## NiCoTeO6 (P42nm)
r²SCAN+U results
nickel site moment: 1.53 μ_B
cobalt site moment: 1.45 μ_B

## Cu2Ta4O11 (C2221, orthorhombic)
r²SCAN+U results
rigidity modulus: 37 GPa
modulus of elasticity in tension: 105 GPa